compound; symmetry; method; remark; result
Cl3Sc; #148; HSE06+D3; -; unit cell volume (hexagonal axes, Z = 6) 647.2 Å³
MgGe2ZnO4; P3m1; DFT (PBEsol); -; unit cell volume (8 atoms) 111.3 Å³
Hf3S3SeTe2; P31m; r2SCAN+D3(BJ)-ATM; -; "unit cell volume 235.0 Å³; number of formula units Z 1"
I4In3Sc3Te4; #160; r2SCAN+rVV10; -; unit cell volume (hexagonal axes, 42 atoms) 1476 Å³
BaO6SrTi2; #99; DFT (PBEsol); -; "unit cell volume 122.3 Å³; number of atoms in the cell 10"
BiIn4NP2; #25; r2SCAN meta-GGA; -; "unit cell volume 203.9 Å³; number of atoms in the cell 8"
HKMnTe; #156; r2SCAN+rVV10; -; unit cell volume (Z = 1) 102.7 Å³
SSeTeZn3; #44; Stillinger-Weber (force field); -; "unit cell volume (Z = 2) 286.1 Å³; volume per atom 23.84 Å³"
TlAu2VO4; P-421c; r2SCAN meta-GGA; -; "unit cell volume (Z = 2) 297.4 Å³; volume per atom 18.59 Å³"
Bi2Pb2Te5; #164; r2SCAN+rVV10; -; "unit cell volume 317.2 Å³; number of atoms in the cell 9"
Cu2Sb; P4/nmm; r2SCAN meta-GGA; -; unit cell volume (Z = 2) 96.84 Å³
AsSiTi; #62; r2SCAN+rVV10; -; "unit cell volume (12 atoms) 188.4 Å³; volume per atom 15.70 Å³"
LiGaS2; Pna21; HSE06 hybrid DFT; -; unit cell volume (Z = 4) 322.6 Å³
AlGa3Sb4; #9; DFT (PBEsol); -; "unit cell volume 919.7 Å³; number of formula units Z 4"
AuCa2In; #123; r2SCAN meta-GGA; -; "unit cell volume 103.5 Å³; number of formula units Z 1"
As2Ba2CuO8; #12; r2SCAN+U; -; unit cell volume (Z = 2) 448.8 Å³
MoMnIrNi; Pmmm; MACE-MPA-0 (machine-learned potential); -; "unit cell volume 52.65 Å³; number of atoms in the cell 4"
H4K2Pt; #139; DFT (PBE); -; "unit cell volume (14 atoms) 263.3 Å³; volume per atom 18.81 Å³"
Ag2Se2Sr; #15; DFT (PBEsol); doubtful: it relaxed to a cell whose proportions differ from the given one's by over 8%; "unit cell volume 481.8 Å³; number of atoms in the cell 20; volume per atom 24.09 Å³"
AgAsKRb; #11; MACE-MPA-0 (machine-learned potential); -; unit cell volume (8 atoms) 256.0 Å³
As3CuNa3; #12; r2SCAN meta-GGA; -; unit cell volume (Z = 4) 579.9 Å³
Ba2IrO6; Fm-3m; SevenNet-l3i5 (machine-learned potential); -; "unit cell volume 576.8 Å³; number of atoms in the cell 36"
GeO4Sn; #65; SevenNet-l3i5+D3(BJ) (machine-learned potential); -; unit cell volume (12 atoms) 131.7 Å³
Sc3Ni2RhSn3; P-62m; r2SCAN meta-GGA; -; unit cell volume (9 atoms) 162.4 Å³